r2SCAN meta-GGA run on Ni2Cu3Zn4 (space group C2/m) finished: nickel 3d occupation number per atom = 9.1, centre of gravity of the occupied Ni 3d states with respect to the Fermi energy = -1.65 eV, copper 3d occupation number per atom = 9.8, centre of gravity of the occupied Cu 3d states with respect to the Fermi energy = -3.34 eV, zinc 3d occupation number per atom = 10, centre of gravity of the occupied Zn 3d states with respect to the Fermi energy = -7.66 eV
r2SCAN meta-GGA run on Y₄MgCu (space group F4̄3m) finished: yttrium 4d occupation number per atom = 2.1, centre of gravity of the occupied Y 4d states with respect to the Fermi energy = -1.10 eV, copper 3d occupation number per atom = 9.6, centre of gravity of the occupied Cu 3d states with respect to the Fermi energy = -3.42 eV
r2SCAN meta-GGA run on Sc₅Rh₄In (space group P4/mmm) finished: scandium 3d occupation number per atom = 1.8, centre of gravity of the occupied Sc 3d states with respect to the Fermi energy = -2.57 eV, rhodium 4d occupation number per atom = 8.4, centre of gravity of the occupied Rh 4d states with respect to the Fermi energy = -2.96 eV, indium 5s occupation number per atom = 1.2, centre of gravity of the occupied In 5s states with respect to the Fermi energy = -6.04 eV
r2SCAN+U run on FeVAsO₆ (space group P4₂nm) finished: arsenic 4p occupation number per atom = 1.1, occupied As 4p band center relative to the valence band maximum = -6.28 eV, oxygen 2p occupation number per atom = 5.0, occupied O 2p band center relative to the valence band maximum = -3.38 eV
r2SCAN meta-GGA run on ScCo₆P₄ (space group P6̄m2) finished: scandium 3d occupation number per atom = 2.0, centre of gravity of the occupied Sc 3d states with respect to the Fermi energy = -3.37 eV, cobalt 3d occupation number per atom = 7.9, centre of gravity of the occupied Co 3d states with respect to the Fermi energy = -2.43 eV, phosphorus 3p occupation number per atom = 3.7, centre of gravity of the occupied P 3p states with respect to the Fermi energy = -5.63 eV
r2SCAN meta-GGA run on V₂MoMn₃ (space group P4/mmm) finished: vanadium 3d occupation number per atom = 3.9, centre of gravity of the occupied V 3d states with respect to the Fermi energy = -1.98 eV, molybdenum 4d occupation number per atom = 5.4, centre of gravity of the occupied Mo 4d states with respect to the Fermi energy = -2.54 eV, manganese 3d occupation number per atom = 5.8, centre of gravity of the occupied Mn 3d states with respect to the Fermi energy = -2.47 eV
r2SCAN+rVV10 run on C₁₅H₁₃FN₂O₃ (space group P1̄) finished: carbon 2p occupation number per atom = 2.7, occupied C 2p band center relative to the valence band maximum = -5.01 eV, hydrogen 1s occupation number per atom = 0.6, occupied H 1s band center relative to the valence band maximum = -6.14 eV, oxygen 2p occupation number per atom = 4.7, occupied O 2p band center relative to the valence band maximum = -3.80 eV
r2SCAN meta-GGA run on La₅Pt₂Sn (space group I4/mcm) finished: tin 5s occupation number per atom = 1.4, centre of gravity of the occupied Sn 5s states with respect to the Fermi energy = -7.15 eV, tin 5p occupation number per atom = 3.0, centre of gravity of the occupied Sn 5p states with respect to the Fermi energy = -1.74 eV